We ran GGA-PBE on Sr₂BiNbO₆ (P4/mmm) and found that its volume of the conventional unit cell is 155.8 Å³ and its number of atoms in the cell is 10.